First-principles data

* monoclinic Y3Ga4Ge2 (#12): r²SCAN wavelength (dip in reflectance) 420 nm, reflectance (dip in reflectance) 47 %
* CdCl2-type cobalt chloride (#166), temperature: 600 K: r2SCAN+U+rVV10 lattice thermal conductivity 2.7 W/(m K), isotopically pure lattice thermal conductivity 2.8 W/(m K), lattice thermal conductivity in 100 nm grains 2.4 W/(m K), lattice thermal diffusivity 1.4 mm²/s, isochoric heat capacity 1.95 MJ/(m³ K), heat capacity weighted anharmonic linewidth percent of frequency 7.0
* monoclinic KHAs2O6 (#14): r²SCAN formation energy -1.46 eV per atom
* Li2HfO3 (C2/c), N on O's site, site 4c at 0.25 0.25 0: r2SCAN with HSE06 band edges (remark: further charges may be stable) transition level above valence band (+1/0) 1.55 eV, transition level below conduction band (+1/0) 4.47 eV, transition level above valence band (0/-1) 2.12 eV, transition level below conduction band (0/-1) 3.90 eV
* triclinic MnSb4O12 (#1): r2SCAN+U shifted to the HSE06 gap onset of direct absorption at 1 per μm 3.18 eV, theoretical onset above band gap 0.20 eV, onset of direct absorption at 10 per μm 3.96 eV, direct absorption at 589 nm 0.00 per μm, efficiency of an ideal solar cell 0.5 μm thick by direct absorption 3.0 %
* BeP2 (P41212), at 600 K: r²SCAN cubic forces at classical thermal displacements percent of harmonic 21, four phonon percent of heat carrying phonons scattering 8, tunnelling percent of conductivity 1
* rhombohedral Ag6Ga (#166): r²SCAN nearest neighbours (Ag–Ag) 2.77 Å, nearest neighbours (Ag–Ga) 2.77 Å
* orthorhombic InGa3Al2Sb6 (#21): GGA-PBEsol volume 29.7 Å³ per atom
* orthorhombic CaCu2O3 (#65): r²SCAN energy above hull 41 meV/atom, cohesive energy 4.63 eV/atom, density 5.03 g/cm³
* tetragonal TbCu4Al8 (#139), (100) slab, terminated by half a layer of Al, with TbAl4 beneath: r²SCAN work function 4.08 eV
* orthorhombic TiVCr2N4 (#47), at 6 GPa: r²SCAN reflectance at 589 nm 40.29 %, refractive index at 589 nm 2.084, extinction coefficient at 589 nm 2.109, refractive index at 193 nm 2.217, extinction coefficient at 193 nm 1.755
* tetragonal Zr4TeSe3 (#107): DFT-LDA density of states within about 0.4 eV of the Fermi level 0.556 states/eV per atom, energy of mixing from ZrTe and ZrSe in the P4/nmm structure 21.16 meV/atom
* hexagonal La3NiSn3Ge2 (#189): r²SCAN field gradient Vzz (La) 4.98 ×10²¹ V/m², field gradient's asymmetry (La) 0.21, quadrupole coupling size (La) 24.8 MHz, highest NQR line (La) 5.30 MHz, field gradient Vzz (Ni) 0.79 ×10²¹ V/m², field gradient's asymmetry (Ni) 0.00
* rhombohedral Mn3Ni4Zn (#166): r²SCAN mean Bader charge (Mn) 0.60 e, mean Bader charge (Ni) -0.49 e, mean Bader charge (Zn) 0.16 e
* triclinic CsSeS (#2): r2SCAN+rVV10 shifted to the HSE06 gap theoretical onset above band gap 0.17 eV, onset of direct absorption at 10 per μm 3.04 eV, direct absorption at 589 nm 2.3 per μm, efficiency of an ideal solar cell 0.5 μm thick by direct absorption 22.3 %
* tetragonal Ti2AlSb3 (#115): rSCAN volume 20.4 Å³ per atom